With DFT-r2SCAN, we obtain for hexagonal calcium zinc oxysulfide (CaZnOS) (P63mc, hexagonal) an entropy of lattice vibrations at 50 K of 8.0 J/(mol K), an entropy of lattice vibrations at 100 K of 29.2 J/(mol K), an entropy of lattice vibrations at 200 K of 71.2 J/(mol K), an entropy of lattice vibrations at 298 K of 103.6 J/(mol K), an entropy of lattice vibrations at 600 K of 168.0 J/(mol K) and an entropy of lattice vibrations at 1000 K of 217.6 J/(mol K).
Calculations on Ta3GeC (Cmcm) with DFT-r2SCAN yield a ΔE_hull of 0.0 meV atom⁻¹, a cohesion energy of 7.64 eV/atom, an electronic DOS g(EF) of 0.36 per eV per atom, a band-structure Sommerfeld coefficient γ_band of 4.30 mJ/(mol K²), a D_calc of 14.35 g/cm^3 and a formation enthalpy with spin-orbit coupling of -0.576 eV/atom.
Calculations on hexagonal rubidium molybdenum sulfide RbMo3S3 (P63/m, hexagonal) with DFT-r2SCAN yield a ΔE_hull of 0.0 meV atom⁻¹, a cohesion energy of 4.74 eV/atom, an electronic DOS g(EF) of 0.007 per eV per atom, a band-structure Sommerfeld coefficient γ_band of 0.112 mJ/(mol K²) and a D_calc of 4.92 g/cm^3.
With DFT-r2SCAN, we obtain for orthorhombic hafnium copper germanide HfCuGe (Pnma, orthorhombic) a ΔE_hull of 16 meV atom⁻¹, a cohesion energy of 5.25 eV/atom, an electronic DOS g(EF) of 0.40 per eV per atom, a band-structure Sommerfeld coefficient γ_band of 2.79 mJ/(mol K²), a D_calc of 11.1 g/cm^3 and a formation enthalpy with spin-orbit coupling of -0.532 eV/atom.
Calculations on MnFe2GeH (P4/mmm) with DFT-r2SCAN yield a ΔE_hull of 49 meV atom⁻¹, a cohesion energy of 3.82 eV/atom, an electronic DOS g(EF) of 0.39 per eV per atom, a band-structure Sommerfeld coefficient γ_band of 4.60 mJ/(mol K²) and a D_calc of 7.68 g/cm^3.
Calculations on triclinic Ni4Rh7Ir intermetallic (P-1, triclinic) with DFT-r2SCAN yield a ΔE_hull of 46 meV atom⁻¹, a cohesion energy of 5.28 eV/atom, an electronic DOS g(EF) of 1.21 per eV per atom, a band-structure Sommerfeld coefficient γ_band of 34.3 mJ/(mol K²), a D_calc of 12.28 g/cm^3 and a formation enthalpy with spin-orbit coupling of 0.034 eV/atom.
Calculations on orthorhombic YCoSn intermetallic (Pnma, orthorhombic) with PBEsol+DMFT yield an electronic specific heat coefficient Cel/T of 7.779 mJ/(mol K²).
With DFT-r2SCAN, we obtain for orthorhombic MnPdCu14 intermetallic (Amm2, orthorhombic) a ΔE_hull of 46 meV atom⁻¹, a cohesion energy of 3.89 eV/atom, an electronic DOS g(EF) of 0.28 per eV per atom, a band-structure Sommerfeld coefficient γ_band of 10.6 mJ/(mol K²) and a D_calc of 9.15 g/cm^3.
Calculations on AuIn2 with Sb substituted for 7 of the 14 In atoms with DFT-r2SCAN (remark: it fails the test of stability) yield an excess volume relative to the pure elements of 0.605 %, a formation enthalpy ΔHf of -0.0741 eV/atom and a signed distance to the convex hull of competing phases (negative if stable) of 0.11 eV/atom.
Calculations on trigonal chromium niobium tungsten nitride Cr2NbWN4 (P3m1, trigonal) with PBEsol+DMFT yield an electronic specific heat coefficient Cel/T of 9.848 mJ/(mol K²).
Calculations on trigonal calcium lanthanum manganese oxide CaLa2Mn3O9 (P-3c1, trigonal) with r²SCAN+U yield a ΔE_hull of 0.0 meV atom⁻¹, an electronic DOS g(EF) of 0.09 per eV per atom, a band-structure Sommerfeld coefficient γ_band of 3.1 mJ/(mol K²) and a D_calc of 6.03 g/cm^3.
With r²SCAN+rVV10, we obtain for tetragonal thallium copper bromide Tl3Cu2Br7 (I4/mmm, tetragonal) a ΔE_hull of 16 meV atom⁻¹, a cohesion energy of 2.81 eV/atom, an electronic DOS g(EF) of 0.21 per eV per atom, a band-structure Sommerfeld coefficient γ_band of 6.0 mJ/(mol K²), a D_calc of 6.48 g/cm^3 and a formation enthalpy with spin-orbit coupling of -0.627 eV/atom.